Calculated properties

1. La4GeTe3 (Pm-3m): r2SCAN+rVV10 B_0 61 GPa
2. orthorhombic Cu5PtPd6 (Cmmm): r²SCAN interband imaginary permittivity ε″ at 0.5 eV 102, interband imaginary permittivity ε″ at 0.75 eV 52, interband imaginary permittivity ε″ at 1 eV 40, interband imaginary permittivity ε″ at 1.25 eV 32, interband imaginary permittivity ε″ at 1.5 eV 26, interband imaginary permittivity ε″ at 2 eV 17